With r2SCANh, we obtain for O32ScV8Y7 (I-4, no. 82) a conventional cell volume (Z = 2) of 1108 Å³.
Calculations on FeMnPt6 (P4/mmm, no. 123) with DFT (PBEsol) yield a volume of the conventional unit cell (Z = 1) of 115.5 Å³.
Calculations on Ag2Au5Zr (I4/mmm, no. 139) with SevenNet-l3i5 (machine-learned potential) yield a volume of the unit cell of 296.2 Å³, a number of formula units Z of 2 and a volume per atom of 18.51 Å³.
With DFT (PBEsol), we obtain for PRu2Zn (P4/mmm, no. 123) a unit cell volume (Z = 1) of 50.47 Å³.
Calculations on CInTiV (P-3m1, no. 164) with r2SCAN+D3(BJ) yield a cell volume (8 atoms) of 111.0 Å³.
With r2SCAN meta-GGA, we obtain for AgAsPYZn (P3m1, no. 156) a volume of the unit cell of 100.9 Å³ and a number of atoms in the cell of 5.
With PET-OMAD-S (machine-learned potential), we obtain for IrO2Pd (R-3m, no. 166) a unit cell volume (hexagonal axes) of 149.1 Å³ and a number of atoms in the cell of 12.
With DFT (PBE), we obtain for As2In6PSb3 (Cm, no. 8) a unit cell volume (24 atoms) of 641.2 Å³.
With DFT (PBEsol), we obtain for Cu13Ni2 (P-1, no. 2) a cell volume V (15 atoms) of 167.3 Å³.
Calculations on Ba24FeMo7O48 (P1) with r2SCAN meta-GGA yield a volume of the unit cell of 1286 Å³ and a number of atoms in the cell of 80.
Calculations on HfNi3Au2 (Pmn21) with r2SCAN meta-GGA yield a cell volume (Z = 2) of 169.9 Å³ and a volume per atom of 14.16 Å³.
Calculations on ordered ZnS0.5Se0.5 (P3m1, no. 156) with PET-OMat-S (machine-learned potential) yield a unit cell volume (4 atoms) of 87.60 Å³.
With MACE-MPA-0 (machine-learned potential), we obtain for PdPt3Te7Se (P1) a volume of the conventional unit cell (Z = 1) of 293.8 Å³ and a volume per atom of 24.48 Å³.
Calculations on AgCoCu3 (R3m, no. 160) with BEEF-vdW yield a conventional cell volume (hexagonal axes, 15 atoms) of 201.6 Å³.
With r2SCAN meta-GGA, we obtain for FePt (P4/nmm, no. 129) (remark: doubtful: it relaxed to a cell whose proportions differ from the given one's by over 8%) a cell volume V (Z = 2) of 55.59 Å³.
With DFT (PBEsol), we obtain for Ba2Ir2RhAuB4 (C222) a volume of the unit cell (Z = 2) of 344.7 Å³.
With r2SCAN meta-GGA, we obtain for Ag2Cu2GaInSc2 (P-4m2, no. 115) a unit-cell volume of 135.0 Å³ and a number of formula units Z of 1.
Calculations on Sb2SnZn (Fdd2, no. 43) with rev-vdW-DF2 yield a unit-cell volume of 1060 Å³, a number of atoms in the cell of 32 and a volume per atom of 33.13 Å³.
Calculations on Cu2MnAl-type FeGaTi2 with r2SCAN meta-GGA yield a cell volume of 237.1 Å³ and a number of formula units Z of 4.
With PET-OMat-S (machine-learned potential), we obtain for Al3Ga2NiSc3 (P-62m, no. 189) a cell volume V of 155.6 Å³ and a number of atoms in the cell of 9.
Calculations on AuGeZn (F-43m, no. 216) with SevenNet-l3i5 (machine-learned potential) yield a volume of the conventional unit cell (Z = 4) of 235.1 Å³.
Calculations on BiCrO3 (R3c, no. 161) with DFT (PBEsol) (remark: not the ground state) yield a unit-cell volume (hexagonal axes) of 350.2 Å³ and a number of formula units Z of 6.
With r2SCAN+rVV10, we obtain for C2N2TaTi3 (R-3m, no. 166) a unit cell volume (hexagonal axes) of 240.5 Å³, a number of formula units Z of 3 and a volume per atom of 10.02 Å³.
Calculations on As3BiCd2Sn2 (C2, no. 5) with r2SCAN meta-GGA yield a conventional cell volume of 488.5 Å³, a number of formula units Z of 2 and a volume per atom of 30.53 Å³.